Task: estimate the r²SCAN+rVV10 result for Ca$_{2}$InSbP (P2$_{1}$/m, no. 11).
Answer: unsigned quadrupole coupling constant (QCC) of Sb 392 MHz, maximum antimony nuclear quadrupole resonance (NQR) frequency 112 MHz, electric field gradient (EFG) V$_{zz}$ at phosphorus nuclei 5.10 ×10²¹ V/m² and EFG asymmetry parameter η at the P site 0.43

Q: What does DFT (r2SCAN) give for NpAm4O10 (I4/mmm)?
A: The resistivity–mean free path product along the worst axis is 82.0 ×10⁻¹⁶ Ω m² and the spin polarization of the current is 100 %.

Task: estimate the r²SCAN+U result for Mn$_{5}$W(PO$_{4}$)$_{6}$ (P1, no. 1).
Answer: elastic shear modulus 38.0 GPa, Young's modulus 101 GPa, Poisson ratio 0.33, theoretical density 3.74 g/cm³, bulk modulus B 95.8 GPa and universal anisotropy index A^U 0.55

Task: estimate the DFT (r2SCAN) result for Sc$_{6}$Ga$_{2}$CO (P4/mmm, no. 123).
Answer: bulk modulus B 109 GPa

Task: estimate the DFT (r2SCAN) result for La$_{2}$Pd$_{4}$AlGe$_{3}$ (lanthanum palladium aluminum germanide) (P$\bar{4}$m2, no. 115).
Answer: CIELAB lightness L* 76, redness (a*) -1, CIELAB yellow-blue coordinate b* 9 and C* 9

Q: What does hybrid DFT (HSE06) give for MgGa$_{2}$SnN$_{4}$ (magnesium gallium tin nitride) (I$\bar{4}$2m, no. 121)?
A: The clamped-ion dielectric permittivity ε(∞) is 5.35, the index of refraction is 2.31, the double refraction is 0.037, the reflectance in the transparent region below the gap is 0.157 and the high-frequency polarizability α$_{∞}$ is 14.2 Å³ per formula unit.

Task: estimate the DFT (r2SCAN) result for Ta$_{2}$Ru$_{5}$Ge (tantalum ruthenium germanide) (Pbam, no. 55).
Answer: electric field gradient (EFG) V$_{zz}$ at tantalum nuclei -7.45 ×10²¹ V/m², EFG asymmetry parameter η at the Ta site 0.17, unsigned quadrupole coupling constant (QCC) of Ta 571 MHz, maximum tantalum nuclear quadrupole resonance (NQR) frequency 122 MHz, electric field gradient (EFG) V$_{zz}$ at germanium nuclei 6.22 ×10²¹ V/m² and EFG asymmetry parameter η at the Ge site 0.49

Task: estimate the DFT (r2SCAN) result for PuSn$_{2}$ intermetallic (I4$_{1}$/amd, no. 141).
Answer: Pu spin moment magnitude (with SOC) 4.90 μB

Task: estimate the DFT-PBEsol result for Cs$_{2}$H$_{6}$GeO$_{6}$ (R$\bar{3}$, no. 148) (remark: doubtful).
Answer: hole effective mass m$_{h}$* harmonically averaged over directions 5.184 m₀

Task: estimate the DFT (r2SCAN) result for ZrRuSi (zirconium ruthenium silicide) (P$\bar{6}$2m, no. 189).
Answer: theoretical density 7.69 g/cm³, formation energy with respect to competing phases 10 meV/atom, atomisation energy per atom 6.54 eV/atom and Fermi-level density of states 0.43 per eV per atom

Task: estimate the r²SCAN with spin–orbit coupling result for Fe$_{5}$Ge (iron germanide) (Cmmm, no. 65).
Answer: magnetization due to electron spin 2.10 T

Q: What does DFT-PBEsol give for KZr5Se6 (P-6m2)?
A: The theoretical density is 6.44 g/cm³, the formation energy with respect to competing phases is 19 meV/atom and the Fermi-level density of states is 0.38 per eV per atom.

Task: estimate the DFT (r2SCAN) result for CuAuSn intermetallic (P4$_{2}$/mmc, no. 131) (remark: doubtful: two programs disagree under PBEsol).
Answer: unit-cell edge length c 6.538 Å

Q: What does r²SCAN+U ΔSCF, scaled to measurement give for NaLa$_{2}$Al$_{3}$Hf$_{2}$O$_{12}$ (I4$_{1}$/acd, no. 142)?
A: The estimated energy of the first Ce³⁺ 4f–5d absorption band is 2.98 eV.

Task: estimate the r²SCAN+U result for CaCr$_{3}$O(PO$_{4}$)$_{3}$ (P2$_{1}$/m, no. 11).
Answer: elastic constant C$_{11}$ 138 GPa, elastic constant C$_{12}$ 59.9 GPa, elastic constant C$_{13}$ 75.9 GPa, elastic constant C$_{22}$ 319 GPa, elastic constant C$_{23}$ 50.5 GPa and elastic constant C$_{33}$ 222 GPa

Task: estimate the r²SCAN+rVV10 with HSE06 band edges result for Pm-3m NdZn(110) on P-3m1 Mg3Nb6O11(11-20) (remark: this method failed a lab check: a barrier's change between two metals on one substrate; 4f levels left out).
Answer: n-type SBH 0.630 eV and p-type SBH 0.552 eV

Task: estimate the DFT (r2SCAN) result for SmNiGa$_{2}$ intermetallic (Cmmm, no. 65).
Answer: mean atomic volume 18 Å^3/atom

Q: What does DFT (r2SCAN) give for SrSc$_{2}$Pt$_{2}$ intermetallic (I4/mmm, no. 139)?
A: The Sc 3d orbital occupancy per atom is 1.8, the mean energy of the filled scandium 3d states measured from the Fermi level is -2.42 eV, the Pt 5d orbital occupancy per atom is 9.1 and the mean energy of the filled platinum 5d states measured from the Fermi level is -3.83 eV.

Task: estimate the DFT (r2SCAN) result for ordered Sr$_{0.5}$Ca$_{0.5}$Au (Amm2, no. 38).
Answer: unscreened Drude ħω_p 4.40 eV, smallest eigenvalue of the unscreened plasma frequency tensor 3.87 eV, energy of the lowest-lying plasmon 2.33 eV, photon-energy span of the clear window above the plasmon 0.00 eV, quasi-static Q$_{LSPR}$ (−ε$_{1}$/ε$_{2}$) at 633 nm 0.80 and solar absorptance of an opaque sample 41 %

Q: What does PET-OMAD-S (machine-learned potential) give for Hf$_{3}$Pb$_{3}$C$_{4}$Ge$_{2}$ (Pmm2, no. 25)?
A: The frequency of the lowest Γ-point optical mode (negative values denote imaginary frequencies) is -43.68 cm-1.

Task: estimate the r²SCAN+U+rVV10 result for Cs$_{3}$V$_{2}$Cl$_{9}$ (cesium vanadium chloride) (P6$_{3}$/mmc, no. 194).
Answer: first moment of the normalized cesium partial phonon density of states 57 cm-1, first moment of the normalized vanadium partial phonon density of states 233 cm-1 and first moment of the normalized chlorine partial phonon density of states 166 cm-1

Task: estimate the hybrid DFT (HSE06) result for NaOH·H$_{2}$O (Pbca, no. 61).
Answer: calculated monolayer energy gap 5.83 eV

Task: estimate the DFT (r2SCAN) result for YAlTeO$_{6}$ (P$\bar{3}$1c, no. 163).
Answer: first moment of the normalized yttrium partial phonon density of states 172 cm-1, first moment of the normalized aluminum partial phonon density of states 423 cm-1, first moment of the normalized tellurium partial phonon density of states 269 cm-1 and first moment of the normalized oxygen partial phonon density of states 486 cm-1

Q: What does r²SCAN with HSE06 band edges give for terbium replacing calcium in CaSiN$_{2}$ (Pbca, no. 61) (site 8c at 0.15 0.23 0.19, in the growth that favours it most) (remark: further charges may be stable)?
A: The defect formation energy ΔH$_{D}$,q (q = +1, E$_{F}$ = E$_{V}$) is -2.26 eV, the defect formation energy ΔH$_{D}$,q (q = 0, E$_{F}$ = E$_{V}$) is 1.61 eV and the defect formation energy ΔH$_{D}$,q (q = -1, E$_{F}$ = E$_{V}$) is 6.46 eV.